First-principles data

We ran r2SCAN with HSE06 band edges on Tm on Ga's site in alpha-Ga2O3 in R-3c (in the growth that favours it most) and found that its formation energy with Fermi level in mid gap is 1.58 eV.
When monoclinic CsSm(SeO₃)₂ in C2/c is calculated with r2SCAN meta-GGA, the electron effective mass is 2.00 electron masses.
When the Sb (0001)–Ta-terminated Ta₂N (10−11) (ε-Fe2N structure) interface is calculated with r2SCAN+rVV10, the work of separation is 2.93 J/m², the work of adhesion (at most twice the metal's surface energy) is 0.601 J/m², the contact angle is 0 degrees and the spacing is 1.01 Å.
When the Pt₃Zn/6H-SiC (0001) interface is calculated with r2SCAN meta-GGA, the interface energy is 0.06 J/m².
When a (0001)-oriented hexagonal WSeS surface in P-6m2 (terminated by Se over W and, on the other side, terminated by S over W) is calculated with r2SCAN+rVV10, the mean surface energy is 0.20 J/m², the cleavage energy is 24.8 meV/Å² and the mean tensile surface stress averaged over directions is 0.0 N/m.
We ran r2SCAN meta-GGA on Zr₅₀Ti₃₁Al₁₉ metallic glass (remark: a learned potential made the glass; this method failed its lab check) and found that its total thermal conductivity at 300 K is 4.88 W/(m K), its electronic thermal conductivity at 300 K is 4.28 W/(m K) and its vibrational thermal conductivity at 300 K is 0.60 W/(m K).
When an Ag-on-Zn antisite (Ag_{Zn}) in tetragonal AgZn₂AlTe₄ in I-42m is calculated with r2SCAN+rVV10 with HSE06 band edges, the transition level above valence band (0/-1) is 0.17 eV and the transition level below conduction band (0/-1) is 1.91 eV.
When orthorhombic ordered Ta₀.₅Nb₀.₅MnFe in Imm2 (1 + 1 superlattice) is calculated with v2-sregTM, the calculated band gap is 0.00 eV.
When K2Cu3P4O12F4 in P21/c is calculated with r2SCAN shifted to the HSE06 gap, the onset of direct absorption at 1 per μm is 4.06 eV, the calculated onset above band gap is 0.16 eV, the onset of direct absorption at 10 per μm is 4.10 eV, the direct absorption at 589 nm is 0.00 per μm and the efficiency of an ideal solar cell 0.5 μm thick by direct absorption is 0.0 %.
When olivine-type Mn₂SnSe₄ is calculated with r2SCAN+rVV10 and PBEsol+U, the highest polar longitudinal frequency is 269 cm-1.
When rhombohedral La₂TiNiO₆ in R-3 is calculated with DFT (PBEsol), the formation energy is -2.96 eV per atom.
Experimentally, Lu (P63/mmc) has a bulk modulus of 50 GPa. When hexagonal Lu in P6₃/mmc is calculated with r2SCAN meta-GGA, the highest mode slope is 3.8 cm-1/GPa, the highest mode Gruneisen parameter is 1.70, the least Gruneisen parameter of modes from 50 cm-1 is 0.7 and the bulk modulus is 49 GPa.
When rhombohedral YSF in R-3m is calculated with r2SCAN meta-GGA, the rms displacement along one axis at 298 K (Y) is 0.084 Å, the rms displacement along one axis at 298 K (S) is 0.090 Å and the rms displacement along one axis at 298 K (F) is 0.110 Å.
We ran r2SCAN+rVV10 on rhombohedral Sb₂B₂N₃P in R3m and found that its density is 5.767 g/cm³, its mean distance to the nearest neighbour is 1.870 Å, its lattice constant a is 2.858 Å, its lattice constant c is 41.30 Å and its mean distance from the Sb site to its first shell of neighbours is 2.151 Å.
When electrons in the conduction band of zircon-type YPO₄ is calculated with HSE06+SOC, the highest power factor over relaxation time (300 K) is 20 ×10¹⁰ W/(m K² s), the highest power factor over relaxation time (600 K) is 45 ×10¹⁰ W/(m K² s) and the highest power factor over relaxation time (900 K) is 61 ×10¹⁰ W/(m K² s).
We ran r2SCAN meta-GGA on Ti4GaSn in P-6m2 (-3% biaxial strain in the (11-20) plane) (remark: without LO-TO splitting) and found that its highest zone-center phonon is 346 cm⁻¹.